r²SCAN predicts that walstromite (BaCa$_{2}$O$_{9}$Si$_{3}$) (for T = 600 K) has a lattice thermal conductivity within one 100 nm grain (a) of 1.5 W/(m K), a lattice thermal conductivity within one 100 nm grain (b) of 1.3 W/(m K) and a lattice thermal conductivity within one 100 nm grain (c) of 1.3 W/(m K). r2SCAN+rVV10 predicts that samarium tribromide (SmBr$_{3}$) (#63) (for T = 600 K) has a lattice thermal conductivity within one 100 nm grain (a) of 1.4 W/(m K), a lattice thermal conductivity within one 100 nm grain (b) of 0.27 W/(m K) and a lattice thermal conductivity within one 100 nm grain (c) of 1.1 W/(m K). r²SCAN gives Ca$_{3}$MgSn$_{2}$ (#72) (for T = 600 K) a lattice thermal conductivity within one 100 nm grain (a) of 0.83 W/(m K), a lattice thermal conductivity within one 100 nm grain (b) of 0.74 W/(m K) and a lattice thermal conductivity within one 100 nm grain (c) of 1.1 W/(m K). r²SCAN predicts that Ba$_{3}$Ge$_{6}$N$_{4}$O$_{9}$ (#143) (for T = 300 K) has a lattice thermal conductivity within one 100 nm grain (a) of 1.4 W/(m K), a lattice thermal conductivity within one 100 nm grain (b) of 1.4 W/(m K) and a lattice thermal conductivity within one 100 nm grain (c) of 0.98 W/(m K).